First-principles data

When CdTe (F-43m) is measured, the band gap is 1.5 eV (bulk).
Q: What does HSE06 give for CdTe (P63mc)?
A: The computed energy gap is 1.51 eV.

Task: estimate the r2SCAN result for Ce2S3F (Ibam).
Answer: Ce 5d contribution to N(E$_F$) in states per eV per Ce atom 0.042, Ce 4f contribution to N(E$_F$) in states per eV per Ce atom 4.77, S 3p contribution to N(E$_F$) in states per eV per S atom 0.074 and F 2p contribution to N(E$_F$) in states per eV per F atom 0.006